DFT results

tetragonal ScGe2TaO8 [I-4m2, no. 119], electrons by HSE06 + spin-orbit coupling → highest power factor normalised by the relaxation time at 300 K 12 ×10¹⁰ W/(m K² s), highest power factor normalised by the relaxation time at 600 K 26 ×10¹⁰ W/(m K² s), highest power factor normalised by the relaxation time at 900 K 33 ×10¹⁰ W/(m K² s)
maricite-type AgMgVO4, electrons by HSE06 + spin-orbit coupling → maximum PF/τ at 300 K with a Seebeck coefficient of at least 100 μV/K in magnitude 4.1 ×10¹⁰ W/(m K² s)
monoclinic In3AsTe3 [Cm, no. 8], electrons by HSE06 + spin-orbit coupling → highest power factor normalised by the relaxation time at 300 K 1.1 ×10¹⁰ W/(m K² s), highest power factor normalised by the relaxation time at 600 K 3.8 ×10¹⁰ W/(m K² s), highest power factor normalised by the relaxation time at 900 K 11 ×10¹⁰ W/(m K² s)
monoclinic zirconium pyroarsenate (ZrAs2O7) [C2/c, no. 15], holes by r2SCAN + spin-orbit coupling → highest power factor normalised by the relaxation time at 300 K 7.1 ×10¹⁰ W/(m K² s), highest power factor normalised by the relaxation time at 600 K 10 ×10¹⁰ W/(m K² s), highest power factor normalised by the relaxation time at 900 K 12 ×10¹⁰ W/(m K² s)
double perovskite Ca2MgTeO6, holes by r2SCAN + spin-orbit coupling (remark: The holes are so heavy that they may hop rather than move in bands, which the calculation assumes) → highest power factor normalised by the relaxation time at 300 K 14 ×10¹⁰ W/(m K² s), highest power factor normalised by the relaxation time at 600 K 16 ×10¹⁰ W/(m K² s), highest power factor normalised by the relaxation time at 900 K 16 ×10¹⁰ W/(m K² s)
melilite-type Sr2ZnGe2OS6, electrons by HSE06 + spin-orbit coupling → highest power factor normalised by the relaxation time at 300 K 3.6 ×10¹⁰ W/(m K² s), highest power factor normalised by the relaxation time at 600 K 11 ×10¹⁰ W/(m K² s), highest power factor normalised by the relaxation time at 900 K 20 ×10¹⁰ W/(m K² s)
rhombohedral AlSiP [R3m, no. 160], electrons by r2SCAN + spin-orbit coupling → highest power factor normalised by the relaxation time at 300 K 28 ×10¹⁰ W/(m K² s), highest power factor normalised by the relaxation time at 600 K 66 ×10¹⁰ W/(m K² s), highest power factor normalised by the relaxation time at 900 K 99 ×10¹⁰ W/(m K² s)
monoclinic AsSeS [C2/m, no. 12], holes by HSE06 + spin-orbit coupling → highest power factor normalised by the relaxation time at 300 K 33 ×10¹⁰ W/(m K² s), highest power factor normalised by the relaxation time at 600 K 80 ×10¹⁰ W/(m K² s), highest power factor normalised by the relaxation time at 900 K 110 ×10¹⁰ W/(m K² s)
antarcticite (CaCl2·6H2O), holes by HSE06 + spin-orbit coupling → highest power factor normalised by the relaxation time at 300 K 18 ×10¹⁰ W/(m K² s), highest power factor normalised by the relaxation time at 600 K 29 ×10¹⁰ W/(m K² s), highest power factor normalised by the relaxation time at 900 K 32 ×10¹⁰ W/(m K² s)
Ba2As6O11 [P1], holes by r2SCAN + spin-orbit coupling (remark: The holes are so heavy that they may hop rather than move in bands, which the calculation assumes) → highest power factor normalised by the relaxation time at 300 K 5.5 ×10¹⁰ W/(m K² s), highest power factor normalised by the relaxation time at 600 K 6.3 ×10¹⁰ W/(m K² s), highest power factor normalised by the relaxation time at 900 K 6.8 ×10¹⁰ W/(m K² s)
tetragonal lanthanum gallium telluride (La5GaTe8) [I-4, no. 82], holes by HSE06 + spin-orbit coupling → highest power factor normalised by the relaxation time at 300 K 11 ×10¹⁰ W/(m K² s), highest power factor normalised by the relaxation time at 600 K 20 ×10¹⁰ W/(m K² s), highest power factor normalised by the relaxation time at 900 K 23 ×10¹⁰ W/(m K² s)
orthorhombic CuGaTeSe [I2_12_12_1, no. 24], electrons by r2SCAN + spin-orbit coupling (remark: The undoped crystal's own electrons and holes change the coefficient by 10 μV/K or more up to 10¹⁸ per cm³ at 900 K, and the second set's often at heavier doping and lower temperature too. Those values hang on the gap, and on giving electrons and holes the same relaxation time. r2SCAN usually makes a gap too narrow. HSE06 gives these bands a gap of 1.09 eV) → maximum PF/τ at 300 K with a Seebeck coefficient of at least 100 μV/K in magnitude 1.0 ×10¹⁰ W/(m K² s), maximum PF/τ at 600 K with a Seebeck coefficient of at least 100 μV/K in magnitude 10 ×10¹⁰ W/(m K² s)
tetragonal CuIn2AsTe2 [I-4m2, no. 119], electrons by r2SCAN + spin-orbit coupling (remark: The undoped crystal's own electrons and holes change the coefficient by 10 μV/K or more up to 10¹⁸ per cm³ at 600 K and up to 10¹⁹ at 900 K, and the second set's often at heavier doping and lower temperature too. Those values hang on the gap, and on giving electrons and holes the same relaxation time. r2SCAN usually makes a gap too narrow. HSE06 gives these bands a gap of 0.44 eV) → highest power factor normalised by the relaxation time at 600 K 11 ×10¹⁰ W/(m K² s), highest power factor normalised by the relaxation time at 900 K 28 ×10¹⁰ W/(m K² s)
Sr2MgH6 [P-3m1], electrons by r2SCAN + spin-orbit coupling → highest power factor normalised by the relaxation time at 300 K 19 ×10¹⁰ W/(m K² s), highest power factor normalised by the relaxation time at 600 K 54 ×10¹⁰ W/(m K² s), highest power factor normalised by the relaxation time at 900 K 91 ×10¹⁰ W/(m K² s)
tetragonal calcium tin telluride (CaSn4Te5) [I4/mmm, no. 139], holes by r2SCAN + spin-orbit coupling (remark: The undoped crystal's own electrons and holes change the coefficient by 10 μV/K or more up to 10¹⁹ per cm³ at 600 K and up to 10¹⁹ at 900 K, and the second set's often at heavier doping and lower temperature too. Those values hang on the gap, and on giving electrons and holes the same relaxation time. r2SCAN usually makes a gap too narrow. HSE06 gives these bands a gap of 0.32 eV) → maximum PF/τ at 300 K with a Seebeck coefficient of at least 100 μV/K in magnitude 5.5 ×10¹⁰ W/(m K² s), maximum PF/τ at 600 K with a Seebeck coefficient of at least 100 μV/K in magnitude 42 ×10¹⁰ W/(m K² s)
tetragonal hafnium zirconium nickel antimonide (Hf2ZrNi4Sb4) [I-42m, no. 121], electrons by HSE06 + spin-orbit coupling → highest power factor normalised by the relaxation time at 300 K 12 ×10¹⁰ W/(m K² s), highest power factor normalised by the relaxation time at 600 K 37 ×10¹⁰ W/(m K² s), highest power factor normalised by the relaxation time at 900 K 69 ×10¹⁰ W/(m K² s)